1. monoclinic Cl7Co2W (Pm): r²SCAN+U average volume per atom 28 Å³/atom
2. tetragonal ordered Mg0.25Cd0.5Zn0.25S (I-4): r2SCAN meta-GGA E_form -1.1 eV/atom
3. rhombohedral N6Na3O2Sc (R-3m): r2SCAN meta-GGA magnetic moment 0.0 μB per atom
4. monoclinic As4Ga2Sr3 (C2/c): r²SCAN+rVV10 crystal density 4.85 g/cm^3, formation energy with respect to competing phases -7 meV/atom, E_coh 3.74 eV/atom [observed: density 4.847 g/cm³ (single crystal, 200 K, calculated from X-ray cell)]